r2SCAN gives Rb2LiIrCl6 (I4/m, #87) (remark: doubtful) a volume per atom of 24.3 Å3/atom.